DFT results

According to DFT (r2SCAN), CuInSnS4 (Imma) has a conventional cell volume of 582.4 Å³, a number of formula units Z of 4 and a volume per atom of 20.80 Å³.
At the DFT (PBEsol) level, ScPd2Ag (No. 123) shows a unit cell volume (Z = 1) of 63.32 Å³.